Computed values

CoInTeO6 [P312] was studied in r2SCAN+U, where its phonon entropy Sph(50 K) equals 6.3 J/(mol K), its phonon entropy Sph(100 K) equals 28.8 J/(mol K), its phonon entropy Sph(200 K) equals 86.4 J/(mol K), its phonon entropy Sph(298 K) equals 141.3 J/(mol K), its phonon entropy Sph(600 K) equals 269.1 J/(mol K) and its phonon entropy Sph(1000 K) equals 377.1 J/(mol K).